PBEsol+DMFT run on WMoPt2 (Pmm2) finished: electronic specific heat coefficient = 7.600 mJ/(mol K²)
PBEsol+DMFT run on monoclinic Fe₃Ir₈ (C2/m) finished: electronic specific heat coefficient = 54.35 mJ/(mol K²)
r2SCAN+rVV10 run on monoclinic NaPdNpSe₃ (P2₁/m) finished: energy above the convex hull = 96 meV/atom, E_coh = 4.29 eV per atom, density of states at the Fermi level = 0.26 per eV per atom, Sommerfeld constant without mass enhancement = 3.72 mJ/(mol K²), density ρ = 6.69 g/cm^3, E_form (SOC) = -1.189 eV per atom
r2SCAN+rVV10 run on amorphous Si62C38 at 2.280 g/cm³ (remark: a learned potential made the glass) finished: vibrational contribution to the entropy at 300 K = 1.64 k_B per atom, ZPVE = 86.8 meV/atom
r2SCAN+U run on orthorhombic Sr₄Mn₃O₁₀ (Cmce) finished: phonon contribution to the entropy (T = 50 K) = 26 J/(mol K), phonon contribution to the entropy (T = 100 K) = 97 J/(mol K), phonon contribution to the entropy (T = 200 K) = 240 J/(mol K), phonon contribution to the entropy (T = 298 K) = 360 J/(mol K), phonon contribution to the entropy (T = 600 K) = 619 J/(mol K), phonon contribution to the entropy (T = 1000 K) = 826 J/(mol K)
r2SCAN meta-GGA run on CrFeIr (P-6m2) finished: energy above the convex hull = 88 meV/atom, E_coh = 5.19 eV per atom, density of states at the Fermi level = 0.49 per eV per atom, Sommerfeld constant without mass enhancement = 3.51 mJ/(mol K²), density ρ = 12.75 g/cm^3, E_form (SOC) = -0.099 eV per atom
PBEsol+DMFT run on triclinic CoIrSb₂O₈ (P1̄) finished: electronic specific heat coefficient = 17.98 mJ/(mol K²)
r2SCAN meta-GGA run on cubic In₄Bi₃Sb (P4̄3m) finished: directionally averaged linear coefficient of thermal expansion (CTE) at 300 K = 5.549 ×10⁻⁶ K⁻¹, average Grüneisen parameter at 300 K = 0.586, heat capacity at constant pressure (300 K) = 195.52 J/(mol K), S_298.15 = 387.92 J/(mol K)
r2SCAN meta-GGA run on Pd12Ag5Au (C2/m) finished: energy above the convex hull = 19 meV/atom, E_coh = 3.76 eV per atom, density of states at the Fermi level = 0.98 per eV per atom, Sommerfeld constant without mass enhancement = 41.6 mJ/(mol K²), density ρ = 11.86 g/cm^3, E_form (SOC) = -0.040 eV per atom
PBEsol+DMFT run on rhombohedral Co₃PtCu₃ (R3m) finished: electronic specific heat coefficient = 134.47 mJ/(mol K²)
PBEsol+DMFT run on Nb3Se (Pm-3n) finished: electronic specific heat coefficient = 5.436 mJ/(mol K²)
a learned potential, harmonic, at constant volume, on a structure that the potential relaxed and DFT didn't run on hexagonal AuScO₂ (P6₃/mmc) finished: harmonic phonon heat capacity at 298 K calculated with a machine-learned potential = 78.4 J/(mol K)
PBEsol+DMFT run on orthorhombic HfVGa (Imma) finished: electronic specific heat coefficient = 8.400 mJ/(mol K²)
r2SCAN meta-GGA run on orthorhombic Rb₂PbO₃ (Cmc2₁) finished: heat capacity at constant volume (50 K) = 53.4 J/(mol K), heat capacity at constant volume (100 K) = 87.6 J/(mol K), heat capacity at constant volume (200 K) = 118.8 J/(mol K), heat capacity at constant volume (298 K) = 132.6 J/(mol K), heat capacity at constant volume (600 K) = 144.6 J/(mol K), heat capacity at constant volume (1000 K) = 147.6 J/(mol K)
r2SCAN+rVV10 run on a-SiN₁.₂₂₂ (density 2.8 g/cm³) (remark: a learned potential made the glass) finished: vibrational contribution to the entropy at 300 K = 1.25 k_B per atom, ZPVE = 105 meV/atom
PET-OMAD-S (machine-learned potential) run on orthorhombic BAl₂N₃ (Cmc2₁) finished: lowest zone-center optical phonon frequency (negative if imaginary) = 268.4 cm^-1, directionally averaged linear coefficient of thermal expansion (CTE) at 300 K = 2.856 ×10⁻⁶ K⁻¹, average Grüneisen parameter at 300 K = 0.784, heat capacity at constant pressure (300 K) = 82.08 J/(mol K), S_298.15 = 50.142 J/(mol K)
r2SCAN meta-GGA run on tetragonal MgCo₂RuC (P4/mmm) finished: energy above the convex hull = 79 meV/atom, E_coh = 4.98 eV per atom, density of states at the Fermi level = 0.54 per eV per atom, Sommerfeld constant without mass enhancement = 6.35 mJ/(mol K²), density ρ = 7.27 g/cm^3
harmonic phonons in HSE06 (with PBEsol+U's Born charges) run on monoclinic Mg₄W₂O₉ (C2/c) finished: lattice vibrational entropy at 298 K from HSE06 harmonic phonons = 252 J/(mol K), C_V (298 K, harmonic, HSE06) = 278 J/(mol K), high-to-low edge ratio of the lowest-lying vibrational band gap with the HSE06 hybrid functional (1 for a gapless spectrum) = 1.01, maximum HSE06 phonon frequency at Γ (no NAC) = 847 cm^-1, HSE06 imaginary soft-mode frequency (most negative value, 0 if none) = 0 cm^-1, lowest zone-center optical phonon frequency (HSE06, imaginary shown as negative) = 71 cm^-1
r2SCAN meta-GGA run on ScBiO4 (Cmmm) finished: lowest zone-center optical phonon frequency (negative if imaginary) = 104.5 cm^-1, directionally averaged linear coefficient of thermal expansion (CTE) at 300 K = 3.965 ×10⁻⁶ K⁻¹, average Grüneisen parameter at 300 K = 0.771, heat capacity at constant pressure (300 K) = 116.94 J/(mol K), S_298.15 = 117.78 J/(mol K)
r2SCAN meta-GGA run on trigonal YScPd₂Ga₂ (P3̄m1) finished: energy above the convex hull = 8 meV/atom, E_coh = 4.58 eV per atom, density of states at the Fermi level = 0.52 per eV per atom, Sommerfeld constant without mass enhancement = 7.32 mJ/(mol K²), density ρ = 7.22 g/cm^3
r2SCAN+rVV10 run on orthorhombic Y₃BiAs (Pnma) finished: energy above the convex hull = 44 meV/atom, E_coh = 4.89 eV per atom, density of states at the Fermi level = 0.65 per eV per atom, Sommerfeld constant without mass enhancement = 7.70 mJ/(mol K²), density ρ = 6.64 g/cm^3, E_form (SOC) = -1.149 eV per atom
r2SCAN meta-GGA run on LiMnNiGe (F-43m) finished: energy above the convex hull = 8 meV/atom, E_coh = 3.68 eV per atom, density of states at the Fermi level = 0.17 per eV per atom, Sommerfeld constant without mass enhancement = 1.60 mJ/(mol K²), density ρ = 6.53 g/cm^3
r2SCAN meta-GGA run on co-substituted AuSn (Cu on 1/10 Au sites, In on 5/10 Sn sites) finished: relative volume change upon formation from the pure elements = 0.901 %, energy of formation ΔE_f = -0.229 eV/atom, energy relative to competing phases = -0.0083 eV/atom
r2SCAN meta-GGA run on hexagonal V₂Fe₃Ge (P6₃/mmc) finished: energy above the convex hull = 121 meV/atom, E_coh = 4.64 eV per atom, density of states at the Fermi level = 0.90 per eV per atom, Sommerfeld constant without mass enhancement = 12.66 mJ/(mol K²), density ρ = 7.33 g/cm^3
r2SCAN+rVV10 run on amorphous Sb37S63 (remark: a learned potential made the glass) finished: vibrational contribution to the entropy at 300 K = 4.35 k_B per atom, ZPVE = 33.0 meV/atom
r2SCAN meta-GGA run on orthorhombic CaAu₇Ga₂Sn₂ (Cmmm) finished: energy above the convex hull = 122 meV/atom, E_coh = 3.41 eV per atom, density of states at the Fermi level = 0.29 per eV per atom, Sommerfeld constant without mass enhancement = 8.2 mJ/(mol K²), density ρ = 12.33 g/cm^3, E_form (SOC) = -0.213 eV per atom
r2SCAN meta-GGA run on monoclinic Ca₂ZnPN (P2₁/m) finished: heat capacity at constant volume (50 K) = 20.5 J/(mol K), heat capacity at constant volume (100 K) = 58.5 J/(mol K), heat capacity at constant volume (200 K) = 96.0 J/(mol K), heat capacity at constant volume (298 K) = 109.5 J/(mol K), heat capacity at constant volume (600 K) = 120.5 J/(mol K), heat capacity at constant volume (1000 K) = 123.0 J/(mol K)
r2SCAN+rVV10 run on monoclinic Ba₃Cu₂As₄ (C2/m) finished: energy above the convex hull = 14 meV/atom, E_coh = 3.96 eV per atom, density of states at the Fermi level = 0.04 per eV per atom, Sommerfeld constant without mass enhancement = 0.90 mJ/(mol K²), density ρ = 5.90 g/cm^3
r2SCAN meta-GGA run on cubic AgGa₇ (Fm3̄m) finished: energy above the convex hull = 127 meV/atom, E_coh = 2.72 eV per atom, density of states at the Fermi level = 0.28 per eV per atom, Sommerfeld constant without mass enhancement = 5.28 mJ/(mol K²), density ρ = 7.04 g/cm^3
PBEsol+DMFT run on TiRhNi2 (I4/mmm), at 4.5 GPa finished: electronic specific heat coefficient = 28.020 mJ/(mol K²)
PET-OMAD-S (machine-learned potential) run on trigonal CaMg₂SbAs (P3m1) finished: lowest zone-center optical phonon frequency (negative if imaginary) = 93.54 cm^-1, directionally averaged linear coefficient of thermal expansion (CTE) at 300 K = 15.67 ×10⁻⁶ K⁻¹, CTE perpendicular to c at 300 K = 14.15 ×10⁻⁶ K⁻¹, linear thermal expansivity along c at 300 K = 18.71 ×10⁻⁶ K⁻¹, average Grüneisen parameter at 300 K = 1.355, heat capacity at constant pressure (300 K) = 119.60 J/(mol K)
r2SCAN meta-GGA run on monoclinic La₄CoGa (C2/c) finished: energy above the convex hull = 57 meV/atom, E_coh = 4.10 eV per atom, density of states at the Fermi level = 0.90 per eV per atom, Sommerfeld constant without mass enhancement = 12.72 mJ/(mol K²), density ρ = 6.45 g/cm^3